Simulation summary

crystal	space group	case	theory	remark	result
Ba2Lu2O5	P4/mmm	p-type transport	r²SCAN + spin-orbit coupling	-	peak τ-scaled power factor σS²/τ at room temperature 14 ×10¹⁰ W/(m K² s); peak τ-scaled power factor σS²/τ at 600 K 34 ×10¹⁰ W/(m K² s); peak τ-scaled power factor σS²/τ at 900 K 45 ×10¹⁰ W/(m K² s)
cubic NiP2	Pa-3	p-type transport	r²SCAN + spin-orbit coupling	The undoped crystal's own electrons and holes change the coefficient by 10 μV/K or more up to 10²⁰ per cm³ at 300 K, up to 10²⁰ at 600 K and up to 10²¹ at 900 K, and the second set's often at heavier doping and lower temperature too. Those values hang on the overlap, and on giving electrons and holes the same relaxation time. r2SCAN can close a real gap. HSE06 gives these bands no gap	peak τ-scaled power factor σS²/τ at room temperature 27 ×10¹⁰ W/(m K² s); peak τ-scaled power factor σS²/τ at 600 K 89 ×10¹⁰ W/(m K² s); peak τ-scaled power factor σS²/τ at 900 K 140 ×10¹⁰ W/(m K² s)
MgZnS2	Pmn21	p-type transport	r²SCAN + spin-orbit coupling	-	maximum power factor per unit relaxation time (PF/τ) for Seebeck magnitudes ≥ 100 μV/K at room temperature 12 ×10¹⁰ W/(m K² s)
orthorhombic BaF2	Pnma	electrons	r²SCAN + spin-orbit coupling	-	maximum power factor per unit relaxation time (PF/τ) for Seebeck magnitudes ≥ 100 μV/K at room temperature 3.8 ×10¹⁰ W/(m K² s); maximum power factor per unit relaxation time (PF/τ) for Seebeck magnitudes ≥ 100 μV/K at 600 K 14 ×10¹⁰ W/(m K² s)
CsIOF4	Pnma	CB electrons	r²SCAN + spin-orbit coupling	The electrons are so heavy that they may hop rather than move in bands, which the calculation assumes	peak τ-scaled power factor σS²/τ at room temperature 7.6 ×10¹⁰ W/(m K² s); peak τ-scaled power factor σS²/τ at 600 K 9.7 ×10¹⁰ W/(m K² s); peak τ-scaled power factor σS²/τ at 900 K 9.2 ×10¹⁰ W/(m K² s)
Ba2Si	Pnma	CB electrons	HSE06 + spin-orbit coupling	-	peak τ-scaled power factor σS²/τ at room temperature 2.3 ×10¹⁰ W/(m K² s)
BaYAuSe3	Cmcm	holes	HSE06 + spin-orbit coupling	-	peak τ-scaled power factor σS²/τ at room temperature 4.6 ×10¹⁰ W/(m K² s); peak τ-scaled power factor σS²/τ at 600 K 14 ×10¹⁰ W/(m K² s); peak τ-scaled power factor σS²/τ at 900 K 24 ×10¹⁰ W/(m K² s)
La3BiTe3	R-3	CB electrons	r²SCAN + spin-orbit coupling	The undoped crystal's own electrons and holes change the coefficient by 10 μV/K or more up to 10¹⁹ per cm³ at 600 K and up to 10²⁰ at 900 K, and the second set's often at heavier doping and lower temperature too. Those values hang on the gap, and on giving electrons and holes the same relaxation time. r2SCAN usually makes a gap too narrow. HSE06 gives these bands a gap of 0.49 eV	peak τ-scaled power factor σS²/τ at room temperature 5.0 ×10¹⁰ W/(m K² s); peak τ-scaled power factor σS²/τ at 600 K 14 ×10¹⁰ W/(m K² s); peak τ-scaled power factor σS²/τ at 900 K 20 ×10¹⁰ W/(m K² s)
CaSc2Te4	P2/m	holes	r²SCAN + spin-orbit coupling	The undoped crystal's own electrons and holes change the coefficient by 10 μV/K or more up to 10¹⁸ per cm³ at 300 K, up to 10¹⁹ at 600 K and up to 10²⁰ at 900 K, and the second set's often at heavier doping and lower temperature too. Those values hang on the gap, and on giving electrons and holes the same relaxation time. r2SCAN usually makes a gap too narrow. HSE06 gives these bands a gap of 0.54 eV	peak τ-scaled power factor σS²/τ at room temperature 3.3 ×10¹⁰ W/(m K² s); peak τ-scaled power factor σS²/τ at 600 K 11 ×10¹⁰ W/(m K² s); peak τ-scaled power factor σS²/τ at 900 K 19 ×10¹⁰ W/(m K² s)
Cu2CdGeSe2S2	Fmm2	CB electrons	HSE06 + spin-orbit coupling	-	maximum power factor per unit relaxation time (PF/τ) for Seebeck magnitudes ≥ 100 μV/K at room temperature 1.5 ×10¹⁰ W/(m K² s); maximum power factor per unit relaxation time (PF/τ) for Seebeck magnitudes ≥ 100 μV/K at 600 K 4.1 ×10¹⁰ W/(m K² s); maximum power factor per unit relaxation time (PF/τ) for Seebeck magnitudes ≥ 100 μV/K at 900 K 11 ×10¹⁰ W/(m K² s)
La2TeS2	P-3m1	p-type transport	HSE06 + spin-orbit coupling	-	maximum power factor per unit relaxation time (PF/τ) for Seebeck magnitudes ≥ 100 μV/K at room temperature 7.2 ×10¹⁰ W/(m K² s)
InMo3Te3	P63/m	CB electrons	r²SCAN + spin-orbit coupling	The undoped crystal's own electrons and holes change the coefficient by 10 μV/K or more up to 10²⁰ per cm³ at 300 K, up to 10²¹ at 600 K and up to 10²¹ at 900 K, and the second set's often at heavier doping and lower temperature too. Those values, of which some even have their sign reversed, hang on the overlap, and on giving electrons and holes the same relaxation time. r2SCAN can close a real gap	peak τ-scaled power factor σS²/τ at room temperature 2.9 ×10¹⁰ W/(m K² s); peak τ-scaled power factor σS²/τ at 600 K 1.2 ×10¹⁰ W/(m K² s); peak τ-scaled power factor σS²/τ at 900 K 2.5 ×10¹⁰ W/(m K² s)